First-principles data

Q: What does r²SCAN give for the WMoO4 (010) surface (Cmmm, No. 65) (3.5 Å thin film) (remark: doubtful: it includes the strain energy of another functional's geometry)?
A: The surface energy is 1.57 J m-2.

Task: estimate the r2SCAN+rVV10 result for the SrBe3O4 (0001) surface (P-62c, No. 190).
Answer: surface energy 1.12 J m-2

Q: What does GGA-PBE give for the Ti2Os (105) surface (I4/mmm, No. 139)?
A: The surface energy is 2.29 J m-2.

Task: estimate the SevenNet-0 (machine-learned potential) result for the Li2ClF (110) surface (P4/mmm, No. 123) (7.1 Å thin film).
Answer: surface energy -0.07 J m-2

Task: estimate the r2SCAN+rVV10 result for the BaZrPt2 (001) surface (Pmmn, No. 59).
Answer: surface energy 0.34 J m-2

Q: What does GGA-PBEsol give for the CoCdAs (100) surface (P4/nmm, No. 129) (6.0 Å thin film)?
A: The surface energy is 0.85 J m-2.

Q: What does r2SCAN+rVV10 give for the TaMo (211) surface (Pm-3m, No. 221)?
A: The surface energy is 3.56 J m-2.

Q: What does r2SCAN+rVV10 give for the Cs2Ru3Rh3P5 (001) surface (Imm2, No. 44)?
A: The surface energy is 0.53 J m-2.

Task: estimate the r²SCAN result for the HfZr2 (110) surface (Cm, No. 8).
Answer: surface energy 2.06 J m-2

Task: estimate the r2SCAN+rVV10 result for the cubic antiperovskite Sr3BiN (211) surface.
Answer: surface energy 0.92 J m-2

Task: estimate the PET-OMat-S (machine-learned potential) result for the PtAu5 (100) surface (C2/m, No. 12) (21.2 Å thin film).
Answer: surface energy 0.76 J m-2

Task: estimate the GGA-PBE result for the Ba3Mg4Si4 (001) surface (I4/mmm, No. 139).
Answer: surface energy 0.26 J m-2

Q: What does r2SCAN+rVV10 give for the KTh2C2Te2 (112) surface (C2/m, No. 12)?
A: The surface energy is 0.66 J m-2.

Task: estimate the PBE+D3(BJ) result for the (10-10) surface of MgZnO2 (R-3m) (4.3 Å film).
Answer: surface energy 2.61 J m-2

Task: estimate the GGA-PBEsol result for the (010) surface of TaNbAsP (Imm2) (5.1 Å film).
Answer: surface energy 2.84 J m-2

Q: What does r²SCAN give for the (110) surface of Nb5Pd4P4 (I4/m)?
A: The surface energy is 1.58 J m-2.

Task: estimate the SevenNet-l3i5 (machine-learned potential) result for the SnGeO4 (010) surface (P21212, No. 18) (7.7 Å thin film).
Answer: surface energy 1.09 J m-2

Task: estimate the GGA-PBE result for the BiNbO4 (010) surface (P2/c, No. 13) (11.5 Å thin film).
Answer: surface energy 0.37 J m-2

Task: estimate the GGA-PBEsol result for the B2NP (11-20) surface (R3m, No. 160) (10.2 Å thin film) (remark: doubtful: it includes the strain energy of another functional's geometry).
Answer: surface energy 0.60 J m-2

Task: estimate the GGA-PBE result for the V7Pt (210) surface (Pm-3, No. 200).
Answer: surface energy 2.64 J m-2

Task: estimate the GGA-PBE result for the KW4P5 (0001) surface (P63/mmc, No. 194) (terminated at a different atomic plane).
Answer: surface energy 1.21 J m-2

Task: estimate the r²SCAN result for the NbW2CrP2 (110) surface (P4mm, No. 99) (9.0 Å thin film) (remark: doubtful: it includes the strain energy of another functional's geometry).
Answer: surface energy 1.65 J m-2

Task: estimate the GGA-PBE result for the ThGa2 (100) surface (P4/nmm, No. 129).
Answer: surface energy 0.96 J m-2

Task: estimate the GGA-PBE result for the Y2In (10-10) surface (P63/mmc, No. 194) (4.6 Å thin film) (remark: doubtful: it includes the strain energy of another functional's geometry).
Answer: surface energy 1.16 J m-2